crystal; space group; method; result
monoclinic Ba2B2O5; P21/c; DFT-r2SCAN; "mean phonon frequency ⟨ω⟩ for Ba atoms 101 cm^-1; mean phonon frequency ⟨ω⟩ for B atoms 882 cm^-1; mean phonon frequency ⟨ω⟩ for O atoms 452 cm^-1"
tetragonal AgAu2O4 (silver gold oxide); I41/a; DFT-r2SCAN; "average phonon frequency 325 cm^-1; Debye temperature from the first moment of the phonon density of states 624 K; largest phonon DOS gap 68 cm^-1; ZPVE 60.4 meV per atom; c_V(298 K) 0.243 J/(g K)"
Dy2Cu(SO4)2(TeO3)2; P-1; DFT-r2SCAN; "mean phonon frequency ⟨ω⟩ for Dy atoms 131 cm^-1; mean phonon frequency ⟨ω⟩ for Cu atoms 207 cm^-1; mean phonon frequency ⟨ω⟩ for Te atoms 187 cm^-1; mean phonon frequency ⟨ω⟩ for S atoms 686 cm^-1; mean phonon frequency ⟨ω⟩ for O atoms 479 cm^-1"
orthorhombic ScOBr; Pmmn; r²SCAN+rVV10; "mean phonon frequency ⟨ω⟩ for Sc atoms 276 cm^-1; mean phonon frequency ⟨ω⟩ for O atoms 441 cm^-1; mean phonon frequency ⟨ω⟩ for Br atoms 111 cm^-1"
orthorhombic Sc2TiO5 (scandium titanium oxide); Cmc21; DFT-r2SCAN; "mean phonon frequency ⟨ω⟩ for Sc atoms 299 cm^-1; mean phonon frequency ⟨ω⟩ for Ti atoms 311 cm^-1; mean phonon frequency ⟨ω⟩ for O atoms 436 cm^-1"
rhombohedral AgBiIn4S8 (silver bismuth indium sulfide); R3m; DFT-r2SCAN; "mean phonon frequency ⟨ω⟩ for Ag atoms 76 cm^-1; mean phonon frequency ⟨ω⟩ for Bi atoms 85 cm^-1; mean phonon frequency ⟨ω⟩ for In atoms 112 cm^-1; mean phonon frequency ⟨ω⟩ for S atoms 230 cm^-1"
BiNiSe; P213; DFT-r2SCAN; "mean phonon frequency ⟨ω⟩ for Bi atoms 89 cm^-1; mean phonon frequency ⟨ω⟩ for Ni atoms 167 cm^-1; mean phonon frequency ⟨ω⟩ for Se atoms 146 cm^-1"
CuScS2; C2/m; DFT-r2SCAN; "mean phonon frequency ⟨ω⟩ for Cu atoms 119 cm^-1; mean phonon frequency ⟨ω⟩ for Sc atoms 203 cm^-1; mean phonon frequency ⟨ω⟩ for S atoms 258 cm^-1"
leningradite V2Cu3PbO8Cl2; -; DFT-r2SCAN; "mean phonon frequency ⟨ω⟩ for Pb atoms 63 cm^-1; mean phonon frequency ⟨ω⟩ for Cu atoms 193 cm^-1; mean phonon frequency ⟨ω⟩ for V atoms 410 cm^-1; mean phonon frequency ⟨ω⟩ for O atoms 439 cm^-1; mean phonon frequency ⟨ω⟩ for Cl atoms 134 cm^-1"
trigonal V6C5; -; DFT-r2SCAN; "mean phonon frequency ⟨ω⟩ for V atoms 300 cm^-1; mean phonon frequency ⟨ω⟩ for C atoms 641 cm^-1"
Ca3RuO6; R-3; DFT-r2SCAN; "average phonon frequency 331 cm^-1; Debye temperature from the first moment of the phonon density of states 635 K; largest phonon DOS gap 23 cm^-1; ZPVE 61.5 meV per atom; c_V(298 K) 0.626 J/(g K)"
trigonal Al12CaSi4O27; P-3; DFT-r2SCAN; "mean phonon frequency ⟨ω⟩ for Ca atoms 151 cm^-1; mean phonon frequency ⟨ω⟩ for Al atoms 434 cm^-1; mean phonon frequency ⟨ω⟩ for Si atoms 561 cm^-1; mean phonon frequency ⟨ω⟩ for O atoms 550 cm^-1"
CuMn3Sn2S8; R3m; DFT-r2SCAN; "mean phonon frequency ⟨ω⟩ for Cu atoms 122 cm^-1; mean phonon frequency ⟨ω⟩ for Mn atoms 152 cm^-1; mean phonon frequency ⟨ω⟩ for Sn atoms 130 cm^-1; mean phonon frequency ⟨ω⟩ for S atoms 227 cm^-1"
alpha-Cu2P2O7; -; DFT-r2SCAN; "mean phonon frequency ⟨ω⟩ for Cu atoms 201 cm^-1; mean phonon frequency ⟨ω⟩ for P atoms 637 cm^-1; mean phonon frequency ⟨ω⟩ for O atoms 522 cm^-1"
ferruccite (NaBF4); Cmcm; DFT-r2SCAN; "mean phonon frequency ⟨ω⟩ for Na atoms 170 cm^-1; mean phonon frequency ⟨ω⟩ for B atoms 917 cm^-1; mean phonon frequency ⟨ω⟩ for F atoms 350 cm^-1"
tetragonal Mn2SrAsP; I4mm; DFT-r2SCAN; "mean phonon frequency ⟨ω⟩ for Sr atoms 88 cm^-1; mean phonon frequency ⟨ω⟩ for Mn atoms 181 cm^-1; mean phonon frequency ⟨ω⟩ for As atoms 153 cm^-1; mean phonon frequency ⟨ω⟩ for P atoms 244 cm^-1"
Y3Sc2Al3O12; Ia-3d; DFT-r2SCAN; "mean phonon frequency ⟨ω⟩ for Y atoms 182 cm^-1; mean phonon frequency ⟨ω⟩ for Sc atoms 306 cm^-1; mean phonon frequency ⟨ω⟩ for Al atoms 473 cm^-1; mean phonon frequency ⟨ω⟩ for O atoms 459 cm^-1"
monoclinic Lu3BiO3 (lutetium bismuth oxide); C2/m; DFT-r2SCAN; "mean phonon frequency ⟨ω⟩ for Lu atoms 117 cm^-1; mean phonon frequency ⟨ω⟩ for Bi atoms 85 cm^-1; mean phonon frequency ⟨ω⟩ for O atoms 393 cm^-1"
monoclinic Cu3AsSeS3; Cm; DFT-r2SCAN; "average phonon frequency 182 cm^-1; Debye temperature from the first moment of the phonon density of states 349 K; largest phonon DOS gap 21 cm^-1; ZPVE 33.9 meV per atom; c_V(298 K) 0.419 J/(g K)"
samsonite (MnAg4Sb2S6); -; DFT-r2SCAN; "mean phonon frequency ⟨ω⟩ for Ag atoms 70 cm^-1; mean phonon frequency ⟨ω⟩ for Mn atoms 128 cm^-1; mean phonon frequency ⟨ω⟩ for Sb atoms 118 cm^-1; mean phonon frequency ⟨ω⟩ for S atoms 228 cm^-1"
SrS2O7; P-1; DFT-r2SCAN; "mean phonon frequency ⟨ω⟩ for Sr atoms 130 cm^-1; mean phonon frequency ⟨ω⟩ for S atoms 673 cm^-1; mean phonon frequency ⟨ω⟩ for O atoms 504 cm^-1"
BaSiTeO6; P-31c; DFT-r2SCAN; "mean phonon frequency ⟨ω⟩ for Ba atoms 98 cm^-1; mean phonon frequency ⟨ω⟩ for Si atoms 484 cm^-1; mean phonon frequency ⟨ω⟩ for Te atoms 264 cm^-1; mean phonon frequency ⟨ω⟩ for O atoms 496 cm^-1"
monoclinic MoPO4F; C2/m; r²SCAN+U; "mean phonon frequency ⟨ω⟩ for Mo atoms 254 cm^-1; mean phonon frequency ⟨ω⟩ for P atoms 645 cm^-1; mean phonon frequency ⟨ω⟩ for O atoms 510 cm^-1; mean phonon frequency ⟨ω⟩ for F atoms 329 cm^-1"
CaMg2(PO4)2; P-3; DFT-r2SCAN; "mean phonon frequency ⟨ω⟩ for Ca atoms 204 cm^-1; mean phonon frequency ⟨ω⟩ for Mg atoms 353 cm^-1; mean phonon frequency ⟨ω⟩ for P atoms 650 cm^-1; mean phonon frequency ⟨ω⟩ for O atoms 507 cm^-1"
CuHg2InS4; Pmn21; DFT-r2SCAN; "mean phonon frequency ⟨ω⟩ for Cu atoms 113 cm^-1; mean phonon frequency ⟨ω⟩ for Hg atoms 57 cm^-1; mean phonon frequency ⟨ω⟩ for In atoms 121 cm^-1; mean phonon frequency ⟨ω⟩ for S atoms 247 cm^-1"
triclinic PdSe2Br6; P-1; r²SCAN+rVV10; "mean phonon frequency ⟨ω⟩ for Pd atoms 147 cm^-1; mean phonon frequency ⟨ω⟩ for Se atoms 167 cm^-1; mean phonon frequency ⟨ω⟩ for Br atoms 100 cm^-1"
hexagonal ErAgPb intermetallic; P-62m; DFT-r2SCAN; "average phonon frequency 89 cm^-1; Debye temperature from the first moment of the phonon density of states 170 K; largest phonon DOS gap 0 cm^-1; ZPVE 16.5 meV per atom; c_V(298 K) 0.152 J/(g K)"
CdZn3Se4; Amm2; r²SCAN+rVV10; "mean phonon frequency ⟨ω⟩ for Cd atoms 109 cm^-1; mean phonon frequency ⟨ω⟩ for Zn atoms 143 cm^-1; mean phonon frequency ⟨ω⟩ for Se atoms 159 cm^-1"
orthorhombic NaCN2H; Pbcm; DFT-r2SCAN; "mean phonon frequency ⟨ω⟩ for Na atoms 174 cm^-1; mean phonon frequency ⟨ω⟩ for C atoms 849 cm^-1; mean phonon frequency ⟨ω⟩ for N atoms 545 cm^-1; mean phonon frequency ⟨ω⟩ for H atoms 1565 cm^-1"
CdCo2F6; P-31m; r²SCAN+U; "mean phonon frequency ⟨ω⟩ for Cd atoms 134 cm^-1; mean phonon frequency ⟨ω⟩ for Co atoms 220 cm^-1; mean phonon frequency ⟨ω⟩ for F atoms 285 cm^-1"
brownmillerite Sr2In2O5; Ima2; DFT-r2SCAN; "mean phonon frequency ⟨ω⟩ for Sr atoms 134 cm^-1; mean phonon frequency ⟨ω⟩ for In atoms 175 cm^-1; mean phonon frequency ⟨ω⟩ for O atoms 368 cm^-1"
Cs3NaMo2O8; P-3m1; DFT-r2SCAN; "mean phonon frequency ⟨ω⟩ for Cs atoms 65 cm^-1; mean phonon frequency ⟨ω⟩ for Na atoms 138 cm^-1; mean phonon frequency ⟨ω⟩ for Mo atoms 285 cm^-1; mean phonon frequency ⟨ω⟩ for O atoms 396 cm^-1"